DFT results

| Compound | Symmetry | Functional | Result |
|---|---|---|---|
| Hg₃S₄Tl₂ | C2/c | HSEsol | cell volume V 918.4 Å³; number of atoms in the cell 36 |
| Ti5V3Si8 | Cmmm | DFT-r2SCAN | cell volume V (32 atoms) 442.2 Å³ |